Within r²SCAN, BaNiPdSb2 (#119) is found to have a principal EFG component Vzz at the Ba site of -2.44 ×10²¹ V/m², an EFG asymmetry parameter η at the Ba site of 0.00, a Ba quadrupolar coupling magnitude of 13.9 MHz, a highest NQR transition frequency for Ba of 6.97 MHz, a principal EFG component Vzz at the Ni site of 0.31 ×10²¹ V/m² and an EFG asymmetry parameter η at the Ni site of 0.00.
Bi2NiGeO6 (#146) was studied in r²SCAN+U, where its magnetic moment equals 0.00 μ_B/atom.
Within r²SCAN, Ru2AlSi (#225) is found to have a DOS at the Fermi level of 0.40 per eV per atom.
Within r²SCAN, SrRh2InSn (#129) is found to have a B0 of 96 GPa.
Within HSE06 with spin–orbit coupling, holes in ordered Ga0.5Al0.5O (#166) is found to have a thermopower S with 1e+18 carriers/cm³ at 300 K of 207 μV/K, a thermopower S with 1e+19 carriers/cm³ at 300 K of 168 μV/K and a thermopower S with 1e+20 carriers/cm³ at 300 K of 31 μV/K.
Cs3RbRhO4 (Cm) (+5.4% shear strain between [010] and [100]) was studied in M08-HX, where its theoretical Eg equals 5.07 eV.
Nb2W5 (#166) was studied in GGA-PBEsol, where its wavenumber of the lowest-lying optical phonon at the Brillouin zone centre (negative if imaginary) equals 135.8 cm^-1, its phonon resistivity ρph perpendicular to c at T = 300 K equals 4.121 uOhm cm, its c-axis electron-phonon resistivity at 300 K equals 4.740 uOhm cm, its electron-phonon coupling constant λ equals 0.197 and its electronic mean free path at T = 300 K equals 22.30 nm.
RbVP2S7 (C2) was studied in r²SCAN+rVV10, where its barycentre of the filled part of the S 3p band referenced to the valence band edge Ev equals -3.09 eV.
amorphous Si–Al–Y–B–O (23 at.% Si, 4.6 at.% Al, 4.6 at.% Y, 3.2 at.% B and 64.6 at.% O) was studied in r²SCAN with HSE06's shift (remark: a learned potential made the glass), where its theoretical Tauc optical gap equals 6.712 eV and its refractive index at 633 nm equals 1.561.
Hf2Ir3Ni3 (#47) ((010) plane strained biaxially by +0.75%) was studied in MACE-MPA-0 (machine-learned potential), where its ΔE vs. the undeformed cell equals 1.685 meV per atom and its average in-plane stress (tensile positive) equals 2.445 GPa.
Within r²SCAN, La8Mg2Ag (#12) is found to have an average Bader charge of La of 0.36 e, an average Bader charge of Mg of -0.64 e and an average Bader charge of Ag of -1.61 e.
Within SevenNet-l3i5 (machine-learned potential), Ni5AuSn6 (#148) ((0001) plane strained biaxially by -0.75%) is found to have a wavenumber of the lowest-lying optical phonon at the Brillouin zone centre (negative if imaginary) of 51.64 cm^-1.